First-principles data

Ni4B2S6O25 [P-3]
functional: r²SCAN+U
zz component of the B electric-field-gradient tensor in its principal axis system: -0.92 ×10²¹ V/m²
η of the EFG at B: 0.00
abs(C_Q) for B: 0.902 MHz
max. NQR freq. (B): 0.451 MHz
zz component of the S electric-field-gradient tensor in its principal axis system: 2.27 ×10²¹ V/m²
η of the EFG at S: 0.70

ZnInBrCl2 [P21/m]
functional: r²SCAN+rVV10
hole effective mass at 3 degrees from the crystallographic c direction: 0.79 mₑ
hole effective mass along b: 2.5 mₑ
hole effective mass at 3 degrees from the direction perpendicular to the bc plane: 3.0 mₑ

Sc₂V₃Ge₄ [No. 14]
functional: r2SCAN
mean atomic volume: 16 Å³ per atom

LiLu2NbO6 [P21/c], +1.6% biaxial strain in the (010) plane
functional: r²SCAN+SOC
E(ε) − E(0): 3.069 meV/atom
half-trace of the in-plane stress tensor (compression negative): 2.605 GPa